DFT results

Within DFT (r2SCAN), L12 TiAl3 in Pm-3m is found to have a minimum Ti–Al interatomic distance of 2.80 Å. Within DFT (r2SCAN), Ba2MgIn in Fm-3m is found to have a minimum Ba–In interatomic distance of 3.72 Å and a minimum Ba–Mg interatomic distance of 3.72 Å.